Calculated properties

compound, symmetry, case, method, remark, work function [eV]
PtCoGe (platinum cobalt germanide), -, "(010)-oriented film, about 9 Å thick (on the ordered crystal's own axes), with Ru for the outermost Co", HSE06, doubtful, 4.75
Mn13Fe2, P-1, (001) surface, r2SCAN, -, 4.31
Heusler HoPd2Sn (100), -, terminated by 2 Pd over HoSn, r2SCAN, -, 4.48
Tb-Fe-Bi compound Tb6FeBi2, #189, "(10-10) facet, terminated by Tb over Bi and Tb", r2SCAN+rVV10, -, 3.20